Computed values

CrV2CN2 (Fmmm) | DFT-HSE06 (remark: another spin order may be lower) | net moment per formula unit 0.95 μB
Cs2MnSnS4 (I-4) | DFT-PBE | total spin moment per formula unit 0.00 μB
PbTi14Sn4TcO40 (P-1) | DFT-r2SCAN | magnetic moment 0.00 μB/formula unit
As2O5 (P21/c) | DFT-r2SCAN | magnetic moment per formula unit 0.00 μB
Zr2Nb3Fe7 (P-3m1) | DFT-PBEsol | magnetic moment 0.00 μB/formula unit
SnTa2O6 (P2/c) | DFT-r2SCAN | net moment 0.00 μB/formula unit
pyrite-type SnN2 | DFT-r2SCAN | total magnetic moment per formula unit 0.00 μB
Hf2TiInB (P4/mmm) | DFT-r2SCAN | magnetic moment 0.00 μB/formula unit
AsSe2 (C2) | r2SCAN+rVV10 | magnetic moment 0.00 μB per formula unit
B9C3N8 (Pm) | DFT-r2SCAN | total magnetic moment 0.00 μB per formula unit
KGdTe4 (P4/nbm) | PBEsol+SOC (remark: other calculations of this phase find no net moment) | magnetic moment 6.89 μB per formula unit
corundum-type V2O3 | AM05 (remark: other calculations of this phase find no net moment) | net magnetic moment 2.43 μB per formula unit
K4As2O7 (P1) | DFT-PBE | magnetic moment per formula unit 0.00 μB
ScGa(CN2)3 (P-6c2) | DFT-r2SCAN | net moment 0.00 μB/formula unit
RbSbOF4 (P21/m) | r2SCAN+rVV10 | net magnetic moment 0.00 μB/formula unit
Ti5MnPt6 (Immm) | DFT-PBEsol | magnetic moment 1.20 μB per formula unit
Cs2TiPCl (P-6m2) | DFT-HSE06 (remark: another spin order may be lower) | total magnetic moment per formula unit 1.9 μB
P8O17 (Pm) | DFT-r2SCAN | total magnetic moment 0.00 μB/formula unit
Ba7Cu8ZnSi16O48 (P1) | DFT-HSE06 (remark: the magnetic order is undecided) | net moment 0.00 μB/formula unit
LiZr2TaC2S2 (R-3m) | DFT-r2SCAN | magnetic moment per formula unit 0.00 μB
Tl2Zr(PO4)2 (P-3) | DFT-r2SCAN | total magnetic moment 0.00 μB/formula unit
GaNb4Se9 (P3m1) | r2SCAN+rVV10 | magnetic moment per formula unit 0.00 μB
HfMo2O8 (I-4m2) | DFT-r2SCAN | total spin moment 0.00 μB per formula unit
HfMnGe (P-62m) | DFT-r2SCAN | net magnetic moment 2.81 μB per formula unit
KMnO4 (I41/a) | r2SCAN+rVV10 | total magnetic moment per formula unit 0.00 μB
Re3Os6Pd (Amm2) | DFT-r2SCAN | net magnetic moment 0.00 μB/formula unit
Ba4CeV3O12 (Im-3m) | r2SCAN+U | magnetic moment per formula unit 3.0 μB
L10 NiFe (P4/mmm) | DFT-PBEsol | magnetic moment 3.16 μB/formula unit
GdNiIrSi2 (I-4m2) | DFT-r2SCAN | total magnetic moment per formula unit 7.82 μB
cubic Zn2Ti3O8 | DFT-r2SCAN | net magnetic moment 0.00 μB per formula unit
orthorhombic RuTe2 | DFT-PBE | total magnetic moment per formula unit 0.00 μB
Li4Ta7PoO22 (R3) | r2SCANh | magnetic moment per formula unit 0.00 μB